Calculated properties

## orthorhombic Sc2MgB6 (Cmmm)
r2SCAN results
unit cell volume (Z = 2): 177.7 Å³

## triclinic C3H5NS2 (P-1)
r²SCAN+rVV10 results
unit cell volume: 238.3 Å³
number of formula units Z: 2
volume per atom: 10.83 Å³

## In2GeSTe2 (P3m1)
SevenNet-0 (machine-learned potential) results
unit cell volume (6 atoms): 170.9 Å³
volume per atom: 28.49 Å³

## monoclinic Tl2MgSnCl6 (P2_1/c)
r²SCAN+rVV10 results
unit cell volume: 545.6 Å³
number of formula units Z: 2
volume per atom: 27.28 Å³